| crystal | space group | method | result |
|---|---|---|---|
| Zr$_2$TcRhSb$_2$ | P$\bar{4}$m2, #115 | r²SCAN | unit cell volume 127.7 Å³; number of formula units Z 1 |
| SiCl3Br | Pmn21 | r2SCAN+D3(BJ) | volume of the unit cell (10 atoms) 300.4 Å³; volume per atom 30.04 Å³ |
| EuC$_2$ | I4/mmm, #139 | MACE-MPA-0 (machine-learned potential) | volume of the conventional unit cell 103.0 Å³; number of formula units Z 2 |
| cubic AlAs | - | PET-MAD-S 1.6 (machine-learned potential) | volume of the unit cell (Z = 4) 183.4 Å³ |
| AlBN$_2$ | R3m, #160 | LDA | cell volume V (hexagonal axes, Z = 6) 192.2 Å³ |
| BaTiN2 | P4/nmm | r2SCAN+rVV10 | volume of the conventional unit cell (Z = 2) 126.4 Å³ |
| In$_2$GaN$_3$ | P3m1, #156 | r²SCAN | volume of the unit cell (6 atoms) 85.40 Å³ |
| BeSrCaFeO$_6$ | F$\bar{4}$3m, #216 | PBEsol | volume of the conventional unit cell 488.9 Å³; number of atoms in the cell 40 |
| K$_2$Zn$_2$ZrS$_5$ | Cmc2$_1$, #36 | r²SCAN | cell volume V (40 atoms) 958.4 Å³ |
| In$_2$Ga$_2$AlAs$_5$ | Cm, #8 | PBEsol | unit-cell volume 496.1 Å³; number of atoms in the cell 20 |
| Cs$_2$NiPo$_2$ | Immm, #71 | PBEsol | conventional cell volume 380.3 Å³; number of atoms in the cell 10 |
| A15 Mo3Ga | Pm-3n | PBEsol | volume of the unit cell 118.7 Å³; number of formula units Z 2; volume per atom 14.84 Å³ |
| LiMnNi$_4$O$_8$ | I$\bar{4}$m2, #119 | PBE+U | conventional cell volume 285.0 Å³; number of atoms in the cell 28 |
| RhCu2Ag2 | C2/m | r²SCAN | unit-cell volume (10 atoms) 143.1 Å³ |
| Cr2TeSe2 | Immm | r²SCAN | unit cell volume 231.5 Å³; number of atoms in the cell 10 |
| TeSO | P1 | r2SCAN+rVV10 | unit cell volume 1476 Å³; number of atoms in the cell 66 |
| Y$_2$Mo$_4$O$_{15}$ | P2$_1$/c, #14 | r²SCAN | volume of the unit cell (42 atoms) 669.1 Å³ |
| KRb3Sr4BiAs3 | I4mm | r²SCAN | unit-cell volume (Z = 2) 995.7 Å³ |
| MgZnTe$_2$ | P$\bar{3}$1m, #162 | SevenNet-l3i5 (machine-learned potential) | cell volume 306.8 Å³; number of formula units Z 3 |
| HfSi | Cmcm, #63 | PBE | unit cell volume (Z = 4) 141.8 Å³ |
| Y$_2$N | P6$_3$mc, #186 | PBEsol | unit cell volume (Z = 2) 122.1 Å³ |
| Sr6AuZn | I4/mmm | r²SCAN | unit cell volume (16 atoms) 655.7 Å³ |
| Zn$_4$S$_3$Te | P3m1, #156 | PET-MAD-S 1.6 (machine-learned potential) | cell volume V (8 atoms) 173.7 Å³ |
| TiNb$_7$N$_8$ | P2/m, #10 | PET-OMat-S (machine-learned potential) | unit cell volume 174.3 Å³; number of atoms in the cell 16; volume per atom 10.90 Å³ |
| TlBaUBr$_6$ | P$\bar{3}$1c, #163 | r2SCAN+U | unit cell volume 756.9 Å³; number of atoms in the cell 18; volume per atom 42.05 Å³ |
| Pd3Cd | R-3m | HSE12 | volume of the unit cell (hexagonal axes) 191.5 Å³; number of formula units Z 3 |
| LuSbTe | P4/nmm, #129 | r2SCAN+rVV10 | conventional cell volume 160.3 Å³; number of atoms in the cell 6 |
| Sr$_2$InGa$_3$O$_8$ | R$\bar{3}$m, #166 | PBEsol | cell volume (hexagonal axes) 551.0 Å³; number of atoms in the cell 42 |
| pyrochlore-type La$_2$Zr$_2$O$_7$ | - | r²SCAN | unit cell volume (Z = 8) 1265 Å³ |
| MgZn$_3$GeO$_6$ | R3m, #160 | SevenNet-l3i5 (machine-learned potential) | volume of the conventional unit cell (hexagonal axes, 33 atoms) 384.8 Å³; volume per atom 11.66 Å³ |
| Ba$_4$CoO$_5$ | R$\bar{3}$m, #166 | r2SCAN+U | volume of the unit cell (hexagonal axes) 642.6 Å³; number of atoms in the cell 30 |
| Hf$_5$In | Cmmm, #65 | MS-PBEl | unit cell volume 259.0 Å³; number of atoms in the cell 12 |